{"compound": "double perovskite Ba2YSbO6", "method": "SCAN+rVV10", "unit-cell volume [Å³]": 593.9, "number of atoms in the cell": 40}